Computed values

Ca3In2P4 (Pnnm), at 300 K by DFT-r2SCAN → median speed (heat carriers along the worst direction) 2.5 km/s, median lifetime (heat carriers along the worst direction) 11 ps
RbFe(SO4)2 (P-3), at 300 K by r²SCAN+U → median speed (heat carriers along the best direction) 2.0 km/s
BaPdRhO6 (P312), at 600 K by DFT-r2SCAN → median speed (heat carriers along the worst direction) 1.7 km/s, median lifetime (heat carriers along the worst direction) 4.7 ps
Ti2Ge3Si (Pmma), at 300 K by DFT-r2SCAN → median speed (heat carriers along the best direction) 2.4 km/s, median lifetime (heat carriers along the best direction) 8.9 ps
Y2Co(SO4)2(TeO3)2 (P-1), at 300 K by r²SCAN+U → median speed (heat carriers) 2.3 km/s, median lifetime (heat carriers) 6.1 ps
La3AsO3 (C2/m), at 600 K by DFT-r2SCAN → median speed (heat carriers along the best direction) 1.7 km/s, median lifetime (heat carriers along the best direction) 2.5 ps
YBi2O4Br (P4/mmm), at 600 K by DFT-r2SCAN → median speed (heat carriers along the best direction) 2.0 km/s, median lifetime (heat carriers along the best direction) 6.4 ps
PtGeS3 (C2/m), at 300 K by r²SCAN+rVV10 → median speed (heat carriers along the best direction) 2.9 km/s, median lifetime (heat carriers along the best direction) 26 ps
Mg7NiSi4O16 (P-1), at 300 K by r²SCAN+U → median speed (heat carriers along the worst direction) 3.1 km/s, median lifetime (heat carriers along the worst direction) 10 ps
InP2S6 (R3), at 300 K by r²SCAN+rVV10 → median speed (heat carriers along the worst direction) 1.6 km/s, median lifetime (heat carriers along the worst direction) 24 ps
PdTe2 (P-3m1), at 300 K by r²SCAN+rVV10 → median speed (heat carriers along the worst direction) 0.96 km/s, median lifetime (heat carriers along the worst direction) 12 ps
MoO3-II, at 600 K by r²SCAN+rVV10 → median speed (heat carriers along the best direction) 3.1 km/s, median lifetime (heat carriers along the best direction) 2.3 ps
BaY2Te4 (Pnma), at 600 K by r²SCAN+rVV10 → median speed (heat carriers along the best direction) 1.2 km/s, median lifetime (heat carriers along the best direction) 5.4 ps
petedunnite (CaZnSi2O6) (C2/c), at 600 K by DFT-r2SCAN → median speed (heat carriers along the worst direction) 2.7 km/s, median lifetime (heat carriers along the worst direction) 2.7 ps
Ba2YCu5S6 (C2/m), at 300 K by DFT-r2SCAN → median speed (heat carriers along the best direction) 2.0 km/s, median lifetime (heat carriers along the best direction) 7.6 ps
CrMoS4 (P-6m2), at 600 K by r²SCAN+rVV10 → median speed (heat carriers along the best direction) 3.3 km/s, median lifetime (heat carriers along the best direction) 11 ps
LaCrS3 (Pnma), at 300 K by DFT-r2SCAN → median speed (heat carriers along the worst direction) 2.0 km/s, median lifetime (heat carriers along the worst direction) 15 ps
BaCo2(PO4)2 (R-3), at 300 K by r²SCAN+U → median speed (heat carriers along the best direction) 2.2 km/s, median lifetime (heat carriers along the best direction) 6.1 ps
Sr2Cu3O4Cl2 (I4/mmm), at 600 K by DFT-r2SCAN → median speed (heat carriers along the worst direction) 1.5 km/s, median lifetime (heat carriers along the worst direction) 8.1 ps
ordered W0.75Mo0.25SeS (P-6m2), at 600 K by r²SCAN+rVV10 → median speed (heat carriers along the worst direction) 1.4 km/s, median lifetime (heat carriers along the worst direction) 52 ps
BaB2S3O13 (Pnma), at 300 K by DFT-r2SCAN → median speed (heat carriers along the best direction) 1.8 km/s
ordered W0.75Mo0.25S2 (P-6m2), at 300 K by r²SCAN+rVV10 → median speed (heat carriers along the best direction) 2.6 km/s, median lifetime (heat carriers along the best direction) 73 ps
LaGaOS2 (Pca21), at 600 K by DFT-r2SCAN → median speed (heat carriers along the worst direction) 1.8 km/s, median lifetime (heat carriers along the worst direction) 22 ps
orthorhombic SiAs2, at 300 K by r²SCAN+rVV10 → median speed (heat carriers along the worst direction) 0.88 km/s, median lifetime (heat carriers along the worst direction) 54 ps